DFT results

BaSrBiNbO6 (P222) by r2SCAN shifted to the HSE06 gap + SOC → onset of direct absorption at 1 per μm 3.09 eV, calculated onset above band gap 0.10 eV, onset of direct absorption at 10 per μm 3.49 eV, direct absorption at 589 nm 0.00 per μm, efficiency of an ideal solar cell 0.5 μm thick by direct absorption 3.7 %
C7H12CuN5S3 (P2_1/m) by r2SCAN+rVV10 shifted to the HSE06 gap → onset of direct absorption at 1 per μm 4.49 eV, calculated onset above band gap 0.09 eV, onset of direct absorption at 10 per μm 4.71 eV, direct absorption at 589 nm 0.00 per μm, efficiency of an ideal solar cell 0.5 μm thick by direct absorption 0.0 %
SnCaRb2O4 (I-4) by r2SCAN shifted to the HSE06 gap → onset of direct absorption at 1 per μm 4.63 eV, calculated onset above band gap 0.31 eV, onset of direct absorption at 10 per μm 5.06 eV, direct absorption at 589 nm 0.00 per μm, efficiency of an ideal solar cell 0.5 μm thick by direct absorption 0.0 %
VScY2O6 (R3) by r2SCAN+U shifted to the HSE06 gap → onset of direct absorption at 1 per μm 3.18 eV, calculated onset above band gap 0.09 eV, onset of direct absorption at 10 per μm 5.31 eV, direct absorption at 589 nm 0.00 per μm, efficiency of an ideal solar cell 0.5 μm thick by direct absorption 1.1 %
AlBO3 (Pnma) by r2SCAN shifted to the HSE06 gap → onset of direct absorption at 1 per μm 8.05 eV, calculated onset above band gap 0.44 eV, onset of direct absorption at 10 per μm 8.63 eV, direct absorption at 589 nm 0.00 per μm, efficiency of an ideal solar cell 0.5 μm thick by direct absorption 0.0 %
strontium chromate (Cmcm) by r2SCAN shifted to the HSE06 gap → onset of direct absorption at 1 per μm 4.06 eV, calculated onset above band gap 0.16 eV, onset of direct absorption at 10 per μm 4.30 eV, direct absorption at 589 nm 0.00 per μm, efficiency of an ideal solar cell 0.5 μm thick by direct absorption 0.0 %
Nb3AgO8 (Ibam) by r2SCAN shifted to the HSE06 gap → onset of direct absorption at 1 per μm 3.08 eV, calculated onset above band gap 0.04 eV, onset of direct absorption at 10 per μm 3.83 eV, direct absorption at 589 nm 0.00 per μm, efficiency of an ideal solar cell 0.5 μm thick by direct absorption 3.6 %
TiSnP2O8 (P2_1/m) by r2SCAN shifted to the HSE06 gap → onset of direct absorption at 1 per μm 3.16 eV, calculated onset above band gap 0.08 eV, onset of direct absorption at 10 per μm 3.22 eV, direct absorption at 589 nm 0.00 per μm, efficiency of an ideal solar cell 0.5 μm thick by direct absorption 3.0 %
YBiGeO5 (Pbca) by r2SCAN shifted to the HSE06 gap + SOC → onset of direct absorption at 1 per μm 4.67 eV, calculated onset above band gap 0.14 eV, onset of direct absorption at 10 per μm 4.82 eV, direct absorption at 589 nm 0.00 per μm, efficiency of an ideal solar cell 0.5 μm thick by direct absorption 0.0 %
calcium metatantalate (P-31m) by r2SCAN shifted to the HSE06 gap → onset of direct absorption at 1 per μm 5.91 eV, calculated onset above band gap 0.05 eV, onset of direct absorption at 10 per μm 6.15 eV, direct absorption at 589 nm 0.00 per μm, efficiency of an ideal solar cell 0.5 μm thick by direct absorption 0.0 %
Ca2PN3 (Cmce) by r2SCAN shifted to the HSE06 gap → onset of direct absorption at 1 per μm 4.13 eV, calculated onset above band gap 0.23 eV, onset of direct absorption at 10 per μm 4.66 eV, direct absorption at 589 nm 0.00 per μm, efficiency of an ideal solar cell 0.5 μm thick by direct absorption 0.0 %
yavapaiite-type BaGeP2O8 by r2SCAN shifted to the HSE06 gap → onset of direct absorption at 1 per μm 7.20 eV, calculated onset above band gap 0.66 eV, onset of direct absorption at 10 per μm 7.68 eV, direct absorption at 589 nm 0.00 per μm, efficiency of an ideal solar cell 0.5 μm thick by direct absorption 0.0 %
C10H11NO2S (P-1) by r2SCAN+rVV10 shifted to the HSE06 gap → onset of direct absorption at 1 per μm 4.57 eV, calculated onset above band gap 0.04 eV, onset of direct absorption at 10 per μm 4.69 eV, direct absorption at 589 nm 0.00 per μm, efficiency of an ideal solar cell 0.5 μm thick by direct absorption 0.0 %
C19H11Br2NO (P-1) by r2SCAN+rVV10 shifted to the HSE06 gap → onset of direct absorption at 1 per μm 3.54 eV, calculated onset above band gap 0.08 eV, onset of direct absorption at 10 per μm 3.72 eV, direct absorption at 589 nm 0.00 per μm, efficiency of an ideal solar cell 0.5 μm thick by direct absorption 1.1 %
ULiF4 (C2/c) by r2SCAN+U shifted to the HSE06 gap → onset of direct absorption at 1 per μm 3.15 eV, calculated onset above band gap 0.21 eV, onset of direct absorption at 10 per μm 3.91 eV, direct absorption at 589 nm 0.00 per μm, efficiency of an ideal solar cell 0.5 μm thick by direct absorption 2.7 %
Tl2InVF6 (P-1) by r2SCAN+U shifted to the HSE06 gap → onset of direct absorption at 1 per μm 4.05 eV, calculated onset above band gap 0.74 eV, onset of direct absorption at 10 per μm 5.14 eV, direct absorption at 589 nm 0.00 per μm, efficiency of an ideal solar cell 0.5 μm thick by direct absorption 0.4 %
C6H16N2O10Te2V2 (P-1) by r2SCAN+rVV10 shifted to the HSE06 gap → onset of direct absorption at 1 per μm 4.24 eV, calculated onset above band gap 0.00 eV, onset of direct absorption at 10 per μm 4.65 eV, direct absorption at 589 nm 0.00 per μm, efficiency of an ideal solar cell 0.5 μm thick by direct absorption 0.0 %
UNaK2Br6 (P2_1/c) by r2SCAN+U shifted to the HSE06 gap → onset of direct absorption at 1 per μm 3.20 eV, calculated onset above band gap 0.04 eV, onset of direct absorption at 10 per μm 3.35 eV, direct absorption at 589 nm 0.00 per μm, efficiency of an ideal solar cell 0.5 μm thick by direct absorption 2.2 %
TlKSiF6 (P312) by r2SCAN shifted to the HSE06 gap → onset of direct absorption at 1 per μm 6.76 eV, calculated onset above band gap 0.02 eV, onset of direct absorption at 10 per μm 7.21 eV, direct absorption at 589 nm 0.00 per μm, efficiency of an ideal solar cell 0.5 μm thick by direct absorption 0.0 %
C3H3O2Br (Cmc2_1) by r2SCAN+rVV10 shifted to the HSE06 gap → onset of direct absorption at 1 per μm 4.07 eV, calculated onset above band gap 0.06 eV, onset of direct absorption at 10 per μm 4.07 eV, direct absorption at 589 nm 0.00 per μm, efficiency of an ideal solar cell 0.5 μm thick by direct absorption 0.0 %
Co2Ta2O7 (C2/m) by r2SCAN+U shifted to the HSE06 gap → onset of direct absorption at 1 per μm 4.60 eV, calculated onset above band gap 0.34 eV, onset of direct absorption at 10 per μm 5.12 eV, direct absorption at 589 nm 0.00 per μm, efficiency of an ideal solar cell 0.5 μm thick by direct absorption 0.0 %
Bi3TaO7 (P-1) by r2SCAN shifted to the HSE06 gap → onset of direct absorption at 1 per μm 4.02 eV, calculated onset above band gap 0.28 eV, onset of direct absorption at 10 per μm 4.33 eV, direct absorption at 589 nm 0.00 per μm, efficiency of an ideal solar cell 0.5 μm thick by direct absorption 0.0 %
CrKF6 (R-3) by r2SCAN+U shifted to the HSE06 gap → onset of direct absorption at 1 per μm 2.90 eV, calculated onset above band gap 0.07 eV, onset of direct absorption at 10 per μm 4.46 eV, direct absorption at 589 nm 0.00 per μm, efficiency of an ideal solar cell 0.5 μm thick by direct absorption 3.3 %
TlFr4F5 (I4) by r2SCAN shifted to the HSE06 gap → onset of direct absorption at 1 per μm 5.82 eV, calculated onset above band gap 0.18 eV, onset of direct absorption at 10 per μm 5.82 eV, direct absorption at 589 nm 0.00 per μm, efficiency of an ideal solar cell 0.5 μm thick by direct absorption 0.0 %
C20H30MnN16O4S2 (P-1) by r2SCAN+rVV10 shifted to the HSE06 gap → onset of direct absorption at 1 per μm 4.38 eV, calculated onset above band gap 1.43 eV, onset of direct absorption at 10 per μm 6.03 eV, direct absorption at 589 nm 0.00 per μm, efficiency of an ideal solar cell 0.5 μm thick by direct absorption 0.4 %
HgCs2Se2 (Pbam) by r2SCAN+rVV10 shifted to the HSE06 gap → onset of direct absorption at 1 per μm 3.25 eV, calculated onset above band gap 0.40 eV, onset of direct absorption at 10 per μm 3.48 eV, direct absorption at 589 nm 0.00 per μm, efficiency of an ideal solar cell 0.5 μm thick by direct absorption 2.6 %
phosphorus(V) oxide (Fdd2) by r2SCAN shifted to the HSE06 gap → onset of direct absorption at 1 per μm 8.00 eV, calculated onset above band gap 0.38 eV, onset of direct absorption at 10 per μm 9.49 eV, direct absorption at 589 nm 0.00 per μm, efficiency of an ideal solar cell 0.5 μm thick by direct absorption 0.0 %
Cs3Mg2SnCl9 (P-3m1) by r2SCAN+rVV10 shifted to the HSE06 gap → onset of direct absorption at 1 per μm 4.45 eV, calculated onset above band gap 0.45 eV, onset of direct absorption at 10 per μm 4.46 eV, direct absorption at 589 nm 0.00 per μm, efficiency of an ideal solar cell 0.5 μm thick by direct absorption 0.0 %
C10H3Cl6NO (P2_1) by r2SCAN+rVV10 shifted to the HSE06 gap → onset of direct absorption at 1 per μm 4.28 eV, calculated onset above band gap 0.33 eV, onset of direct absorption at 10 per μm 4.65 eV, direct absorption at 589 nm 0.00 per μm, efficiency of an ideal solar cell 0.5 μm thick by direct absorption 0.0 %
RbMnScS3 (Cmcm) by r2SCAN shifted to the HSE06 gap → onset of direct absorption at 1 per μm 2.96 eV, calculated onset above band gap 0.16 eV, onset of direct absorption at 10 per μm 3.16 eV, direct absorption at 589 nm 0.00 per μm, efficiency of an ideal solar cell 0.5 μm thick by direct absorption 5.2 %
TaUKO6 (Imma) by r2SCAN shifted to the HSE06 gap → onset of direct absorption at 1 per μm 4.18 eV, calculated onset above band gap 0.58 eV, onset of direct absorption at 10 per μm 4.38 eV, direct absorption at 589 nm 0.00 per μm, efficiency of an ideal solar cell 0.5 μm thick by direct absorption 0.0 %
PuRb2O2F4 (C2/m) by r2SCAN shifted to the HSE06 gap → onset of direct absorption at 1 per μm 5.73 eV, calculated onset above band gap 1.78 eV, onset of direct absorption at 10 per μm 6.22 eV, direct absorption at 589 nm 0.00 per μm, efficiency of an ideal solar cell 0.5 μm thick by direct absorption 0.0 %